[r²SCAN] tetragonal TiPd5Cu4 (P4/mmm): interband ε2 (0.5 eV) = 71, interband ε2 (0.75 eV) = 54, interband ε2 (1 eV) = 47, interband ε2 (1.25 eV) = 40, interband ε2 (1.5 eV) = 35, interband ε2 (2 eV) = 23
[r²SCAN] tetragonal gallium vanadate (I-4) (remark: signs depend on the cell's orientation): second-harmonic coefficient (d14) = 2.31 pm/V, second-harmonic coefficient (d31) = 2.09 pm/V